Compound, Space group, System, Functional, Remark, Result
F₆O₂SbV, "P1̄, #2", p-type conduction, HSE06+SOC, "The holes are so heavy that they may hop rather than move in bands, which the calculation assumes", thermopower S with 1e+18 carriers/cm³ at 600 K 776 μV K⁻¹; thermopower S with 1e+19 carriers/cm³ at 600 K 578 μV K⁻¹; thermopower S with 1e+20 carriers/cm³ at 600 K 378 μV K⁻¹; thermopower S with 1e+21 carriers/cm³ at 600 K 170 μV K⁻¹
BrI₂KSn, "P2₁/m, #11", -, r2SCAN+rVV10, -, average QTAIM charge of K 0.85 e; average QTAIM charge of Sn 1.03 e; average QTAIM charge of I -0.61 e; average QTAIM charge of Br -0.66 e
monoclinic HfO₂, "P2₁/c, #14", complex formed by a Mg dopant on a Hf site and a Ca dopant on a Hf site (MgHf–CaHf), HSE06, the host may rearrange around Ca_Hf–Mg_Hf(0); shallow levels aren't counted, highest thermodynamically stable charge state 0 e
Y2Ir4Ga3Ge, P-4m2, 193Ir Mössbauer spectrum, r2SCAN, -, site-averaged isomer shift δIS (rel. to Ir metal) 0.45 mm/s